First-principles data

Ta3Rh5 in Cmmm | DFT-r2SCAN | real dielectric function ε_1(633 nm) 8.8 | Im(ε) at 633 nm 28
SrAl2Si2 in Pnma | DFT-r2SCAN | real dielectric function ε_1(633 nm) 27 | Im(ε) at 633 nm 19